First-principles data

With r²SCAN, we obtain for Mo4IrRhCu2 [P4/mmm] a volume of the conventional unit cell of 113.0 Å³ and a number of formula units Z of 1.